r²SCAN-L run on Ce2Ru2Zn (Immm) finished: unit cell volume (Z = 2) = 200.4 Å³
GGA-PBE run on HfZrGeSiO8 (I-4) finished: unit cell volume = 247.6 Å³, number of formula units Z = 2, volume per atom = 10.32 Å³
rev-vdW-DF2 run on ThN2Br2 (#71) finished: unit cell volume (10 atoms) = 250.0 Å³
r²SCAN run on TlCuZrSe3 (#63) finished: unit cell volume (24 atoms) = 579.1 Å³
r²SCAN run on KMo3Se3 (#176) finished: unit cell volume = 328.0 Å³, number of atoms in the cell = 14
GGA-PBEsol run on TiWC (#156) finished: unit cell volume = 36.89 Å³, number of formula units Z = 1
PBE+D3 run on InSbGaAl2As5 (#8) finished: unit cell volume = 521.7 Å³, number of formula units Z = 2
r²SCAN+rVV10 run on CdV2O5Cl2 (C2/m) finished: unit cell volume = 328.2 Å³, number of formula units Z = 2
MACE-MPA-0 (machine-learned potential) run on SrZrPI (#160) finished: unit cell volume (hexagonal axes, Z = 3) = 326.3 Å³
MACE-MPA-0 (machine-learned potential) run on TiCu6Al (#25) finished: unit cell volume (8 atoms) = 101.9 Å³
GGA-PBEsol run on B2 cobalt monoaluminide finished: unit cell volume = 22.66 Å³, number of atoms in the cell = 2
r²SCAN+rVV10 run on AgP2BiSe6 (#148) finished: unit cell volume (hexagonal axes, 60 atoms) = 1540 Å³
r²SCAN run on LaRu4Ge6 (I-42m) finished: unit cell volume = 390.7 Å³, number of formula units Z = 2
r²SCAN+rVV10 run on C10H12INO6S (#1) finished: unit cell volume (62 atoms) = 615.7 Å³, volume per atom = 9.930 Å³
r²SCAN+rVV10 run on Ag2ZrF7 (#63) finished: unit cell volume (40 atoms) = 593.2 Å³
r²SCAN+D4 run on IOF3 (P212121) finished: unit cell volume = 306.2 Å³, number of formula units Z = 4